Q: What does r2SCAN give for Mg3Pd2Zn2Ga4 in P-3m1?
A: The interband part of Im ε(ω) at a photon energy of 3 eV is 12 and the interband part of Im ε(ω) at a photon energy of 5 eV is 4.2.

Q: What does r2SCAN give for TiRhCuZn in I-4m2, tetragonal?
A: The interband part of Im ε(ω) at a photon energy of 0.5 eV is 66, the interband part of Im ε(ω) at a photon energy of 0.75 eV is 41, the interband part of Im ε(ω) at a photon energy of 1 eV is 32, the interband part of Im ε(ω) at a photon energy of 1.25 eV is 32, the interband part of Im ε(ω) at a photon energy of 1.5 eV is 30 and the interband part of Im ε(ω) at a photon energy of 2 eV is 27.

Q: What does r2SCAN+rVV10 give for Ba2CaPd4Sb3 in P-4m2?
A: The interband part of Im ε(ω) at a photon energy of 3 eV is 11 and the interband part of Im ε(ω) at a photon energy of 5 eV is 6.4.

Q: What does r2SCAN give for Sc2AuAlC in P4/mmm, tetragonal?
A: The interband part of Im ε(ω) at a photon energy of 3 eV is 12 and the interband part of Im ε(ω) at a photon energy of 5 eV is 6.0.

Task: estimate the r2SCAN result for Cs3Ag2ZnF9 in P4/mmm, tetragonal.
Answer: interband part of Im ε(ω) at a photon energy of 0.5 eV 19, interband part of Im ε(ω) at a photon energy of 0.75 eV 5.6, interband part of Im ε(ω) at a photon energy of 1 eV 3.6, interband part of Im ε(ω) at a photon energy of 1.25 eV 2.3, interband part of Im ε(ω) at a photon energy of 1.5 eV 0.75 and interband part of Im ε(ω) at a photon energy of 2 eV 0.31

Task: estimate the r2SCAN+rVV10 result for Mg2In2Bi in P-1.
Answer: interband part of Im ε(ω) at a photon energy of 3 eV 10 and interband part of Im ε(ω) at a photon energy of 5 eV 2.2

Task: estimate the r2SCAN result for Li8InO6 in R-3, rhombohedral.
Answer: interband part of Im ε(ω) at a photon energy of 0.5 eV 10, interband part of Im ε(ω) at a photon energy of 0.75 eV 3.4, interband part of Im ε(ω) at a photon energy of 1 eV 2.0, interband part of Im ε(ω) at a photon energy of 1.25 eV 1.4, interband part of Im ε(ω) at a photon energy of 1.5 eV 0.82 and interband part of Im ε(ω) at a photon energy of 2 eV 0.34

Task: estimate the r2SCAN result for CaPtAg in Cmcm, orthorhombic.
Answer: interband part of Im ε(ω) at a photon energy of 3 eV 9.2 and interband part of Im ε(ω) at a photon energy of 5 eV 4.7